Simulation summary

Within DFT-r2SCAN, Ca1 Cu1 Pu1 S3 (Cmcm, no. 63) is found to have a calculated bandgap energy of 0.50 eV.
Within DFT-r2SCAN, Ni4 P2 Yb1 (P4₂/mnm, no. 136) is found to have a centroid of the occupied P 3p PDOS (EF = 0) of -5.00 eV.
Ca4 Ir2 N4 Pt1 Ru1 (Fmmm, no. 69) was studied in PET-OMat-S (machine-learned potential), where its volume equals 16.8 Å3/atom.
Within r2SCAN+rVV10, ZrS2IBr (P-1) is found to have an occupied Br 4p band center relative to the valence band maximum of -2.66 eV.
Ag2 Cd1 Ga2 S8 Zn3 (P1, no. 1) (-3% [010] uniaxial strain) was studied in DFT-r2SCAN, where its largest Cd–ligand distance in the first coordination shell equals 2.534 angstrom and its average lateral strain equals 0.977 %.
Within DFT-HSE06, As1 Ba2 Bi1 Cd1 (Cmc2₁, no. 36) is found to have a unit-cell parameter a of 4.782 angstrom, a cell length b of 17.75 angstrom, a c of 8.554 angstrom, a density of 6.137 g/cm³, a nearest-neighbor distance averaged over all atoms of 3.037 angstrom and a minimum nearest-neighbour distance of 2.801 angstrom.
Within DFT-r2SCAN, O6 Pd2 Zr1 (P3̄1m, no. 162) is found to have a ΔEf of -1.49 eV/atom.
Within DFT-r2SCAN, Hf (P6₃/mmc, no. 194) is found to have an abs. cross section per particle volume (small sphere in water, 400–700 nm) of 16 μm²/μm³ and an abs. cross section per particle volume (small sphere in water, 700–1350 nm) of 5.5 μm²/μm³.
Within r2SCAN with HSE06 band edges, C on O's site in Bi10Mo3O24 (C2) (site 4c at 0.18 0.14 0.84, in the growth that favours it most) (remark: further charges may be stable) is found to have an energy of formation for net charge +4 with the electron chemical potential at the VBM of -4.06 eV, an energy of formation for net charge +3 with the electron chemical potential at the VBM of -1.45 eV, an energy of formation for net charge +2 with the electron chemical potential at the VBM of 0.36 eV, an energy of formation for net charge +1 with the electron chemical potential at the VBM of 2.99 eV, an energy of formation for net charge 0 with the electron chemical potential at the VBM of 5.34 eV and an energy of formation for net charge -1 with the electron chemical potential at the VBM of 7.42 eV.
Au5 Mn1 Zn4 (P4/mmm, no. 123) was studied in DFT-r2SCAN, where its calculated bandgap energy equals 0.00 eV.
Ba1 Cd2 Li3 Sb4 Y1 (P3m1, no. 156) (temperature: 300) was studied in Boltzmann equation in r2SCAN, where its isotropic average of the lattice thermal conductivity tensor at room temperature (Boltzmann transport, r2SCAN meta-GGA) equals 1.51 W m⁻¹ K⁻¹, its lattice thermal conductivity along the least conductive direction at room temperature (BTE, r2SCAN) equals 1.04 W m⁻¹ K⁻¹, its κL anisotropy (max/min) at room temperature from the r²SCAN phonon BTE equals 1.68, its average phonon linewidth-to-frequency ratio at room temperature from the Boltzmann transport equation with r2SCAN equals 3.71 % and its off-diagonal fraction κOD/κL at room temperature (BTE, r2SCAN) equals 8.83 %.
Within PET-OMat-S (machine-learned potential), Ag1 B1 O4 Zn2 (I4̄2m, no. 121) is found to have a polycrystalline shear modulus in the Voigt-Reuss-Hill approximation of 45.25 GPa, an aggregate Young's modulus Y (VRH) of 122.8 GPa, an elastic stiffness coefficient c11 of 212.1 GPa, an elastic stiffness coefficient c12 of 134.5 GPa, an elastic stiffness coefficient c13 of 120.7 GPa and an elastic stiffness coefficient c33 of 149.4 GPa.
Within DFT-r2SCAN, Co4 Mn9 Po3 (Cmmm, no. 65) (remark: the magnetic order is undecided) is found to have a net spin moment of 0.00 μB/atom.
As1 Ga7 P3 Sb3 (Imm2, no. 44) (in the unit cell of In₇P₃AsSb₃) was studied in DFT-PBEsol (remark: doubtful: the cells may differ in a second way, such as a distortion that only some of them made, so their differences needn't come from the stated change), where its D(E) averaged from about 0.4 eV below to about 0.4 eV above EF equals 0.527 states/eV per atom.
V_{Zn} in Cd1 Hg2 S4 Zn1 (I4̄2m, no. 121) (at the allowed chemical potentials that minimize its formation energy) was studied in r2SCAN with HSE06 band edges, where its energy of formation for net charge -2 with the electron chemical potential at the VBM equals 3.28 eV.
As_{In} in CuPt-ordered In₂AsP (3a site at (0, 0, 0)) was studied in r2SCAN+rVV10 with HSE06 band edges (remark: further charges may be stable), where its number of unpaired electrons (q = +2) equals 0.00, its number of unpaired electrons (q = +1) equals 1 and its number of unpaired electrons (q = 0) equals 0.00.